DFT results

Calculations on RbNaPH (P3m1, #156) with HSE yield a computed energy band gap of 1.90 eV.

With r²SCAN, we obtain for Ca3MgSn2 (Ibam) (at 300 K) a median mean free path of heat-carrying phonons of 27 nm, a median speed of heat-carrying phonons of 2.4 km s⁻¹ and a median lifetime of the phonons responsible for heat conduction of 10 ps.